Computed values

When a self-trapped electron in SrZnPF (P4/nmm) is calculated with r2SCAN meta-GGA (remark: no self-trapped carrier was found), the trapping energy E_trap is 0.00 eV.

When a self-localized hole in monoclinic AgCdAlTe3 (Cm, #8) is calculated with r2SCAN+rVV10 (remark: no self-trapped carrier was found), the trapping energy E_trap is 0.00 eV.

We ran r2SCAN meta-GGA on a small electron polaron in monoclinic Mg4ZnO5 (C2/m, #12) (remark: no self-trapped carrier was found) and found that its trapping energy E_trap is 0.00 eV.

We ran r2SCAN+rVV10 on a small electron polaron in orthorhombic K2GeAs2 (Ibam, #72) (remark: no self-trapped carrier was found) and found that its trapping energy E_trap is 0.00 eV.